Calculated properties

According to PBEsol, Pb<sub>4</sub>MgS<sub>5</sub> (lead magnesium sulfide) (I4) has an energy of formation of -0.70 eV per atom.

According to SevenNet-0+D3(BJ) (machine-learned potential), InBiSb<sub>2</sub>S<sub>3</sub>Te<sub>3</sub> (Cm) (Cm-ordered, unlike-pair fraction 100%) has an energy of formation of -0.31 eV per atom.

At the r2SCAN level, MgCrO<sub>4</sub> (magnesium chromium oxide) (C2/m) shows an energy of formation of -2.26 eV per atom. When MgCrO4 (phase not stated) is measured, the formation enthalpy is -321.1 kcal/mol, or -2.321 eV/atom (298 K).

According to HSE06, Sr<sub>4</sub>Rh<sub>2</sub>Au<sub>2</sub>CN (I4/mmm) has an energy of formation of -0.53 eV per atom.